Calculations on ordered CdS0.6Te0.4 (I-4m2) (uniaxially strained by -2.25% along [001], zero transverse strain) with Stillinger-Weber (force field) yield a minimum optical phonon frequency ω_min at the Γ point (imaginary modes negative) of 51.98 cm-1.
Calculations on Ca3Y3Pt4 (Amm2) with DFT-r2SCAN yield an Im ε_inter at ħω = 0.5 eV of 73, an Im ε_inter at ħω = 0.75 eV of 45, an Im ε_inter at ħω = 1 eV of 34, an Im ε_inter at ħω = 1.25 eV of 28, an Im ε_inter at ħω = 1.5 eV of 21 and an Im ε_inter at ħω = 2 eV of 11.
With DFT-r2SCAN, we obtain for Cu3BSe4 (I-42m) an average volume per atom of 19 A^3/atom.
With DFT-r2SCAN, we obtain for KIrTe2 (P-3m1) a lattice parameter a of 4.110 Å, a unit cell dimension c of 7.720 Å, a crystal density of 7.154 g/cm^3 and an avg. NN distance rNN of 2.900 Å.